DFT results

Ge31Si (P-42m, no. 111) by r2SCAN => unit cell volume 727.7 Å³, number of formula units Z 1